At the r²SCAN level, Ba2Cu3S5 (Cmmm, orthorhombic) (+1% biaxial strain in the (001) plane) shows a volume per atom of 24.3 Å³ per atom. At the r²SCAN level, AuPuO5 (P-1, triclinic) shows a nearest-neighbour Au–O distance of 1.96 Å and a nearest-neighbour Pu–O distance of 1.96 Å. According to r²SCAN+U, CoGe(BO3)2 (R-3, rhombohedral) has a bulk modulus B of 185 GPa. At the HSE06 level, a substitutional Sn impurity at the Ga site (Sn_{Ga}) in wurtzite gallium nitride (P6_3mc, hexagonal) shows a spin magnetic moment in the +1 charge state of 0 Bohr magnetons. According to r²SCAN, Sc10As3P3 (P-62m) has a logarithmic derivative of the magnetic moment with respect to volume of 1.49 and an inverse volume compressibility of 98.4 GPa. According to r²SCAN, BaSr2MgSi2O8(0001) (P-3m1, trigonal) (terminated by half a plane of BaO2 over Si) has an ESS − EV (filled surface states) of 0.24 eV, an empty surface state depth below EC of 1.05 eV and a mean in-plane tensile surface stress of 1.0 N/m. At the r²SCAN level, Na2RuO3 (C2/m) shows a formation energy of -1.53 eV atom⁻¹. At the optB88-vdW level, FeAuBi4 (P2/m, monoclinic) shows a near-Fermi-level density of states (DOS, window half-width ≈ 0.2 eV) of 0.554 states/eV per atom, a spin polarization near EF of -8.46 % and a maximum spin magnetic moment on a single atom of 1.674 Bohr magnetons. According to r²SCAN+rVV10, NaScCl4 (Pbcn, orthorhombic) (at 300 K) has a 50% thermal conductivity accumulation frequency at 100 nm grain size of 43 1/cm and a 90% thermal conductivity accumulation frequency at 100 nm grain size of 177 1/cm. According to r²SCAN+rVV10 with dielectric-dependent hybrid r²SCAN band edges, F-43m CdS(110)/F-43m BeTe(110) (remark: this method missed its lab check) has a conduction band step from BeTe to CdS of -1.65 eV. According to r²SCAN, TlAsTeO6 (P312, trigonal) has a 4p-projected electron count per As site in the occupied bands of 1.2, a mean energy of the filled arsenic 4p states measured from the valence band edge of -5.88 eV, a 5s-projected electron count per Te site in the occupied bands of 0.8, a mean energy of the filled tellurium 5s states measured from the valence band edge of -10.32 eV, a 5p-projected electron count per Te site in the occupied bands of 1.3 and a mean energy of the filled tellurium 5p states measured from the valence band edge of -5.87 eV. According to r²SCAN, Ni6ZnB3 (Cmc2_1, orthorhombic) has an absorption cross section per particle volume (C_abs/V) for a small sphere immersed in water, 400 to 700 nm of 19 μm²/μm³ and an absorption cross section per particle volume (C_abs/V) for a small sphere immersed in water, 700 to 1350 nm of 5.4 μm²/μm³. According to r²SCAN+rVV10, C12H12N10NiO4S2 (P-1) has an elastic modulus c24 of 1.8 GPa, an elastic modulus c25 of 7.6 GPa, an elastic modulus c26 of 9.5 GPa, an elastic modulus c34 of 4.5 GPa, an elastic modulus c35 of 7.1 GPa and an elastic modulus c36 of 3.1 GPa. At the HSE06 level, In2B2NSb3 (P3m1, trigonal) shows a lowest optical phonon frequency at Γ (imaginary shown as negative) of 28.47 1/cm. According to r²SCAN+SOC, conduction electrons in LaInTeO6 (P312, trigonal) has a peak relaxation-time-normalized power factor at room temperature of 2.9 ×10¹⁰ W/(m K² s), a peak relaxation-time-normalized power factor at 600 K of 7.8 ×10¹⁰ W/(m K² s) and a peak relaxation-time-normalized power factor at 900 K of 13 ×10¹⁰ W/(m K² s). At the r²SCAN+rVV10 with HSE06 band edges level, a substitutional C impurity at the P site (C_{P}) in Sr2ZnSbP (P2_1/m, monoclinic) shows an acceptor ionization energy (0/-) of 0.39 eV and a (0/-) level's depth below the conduction band minimum of 0.61 eV.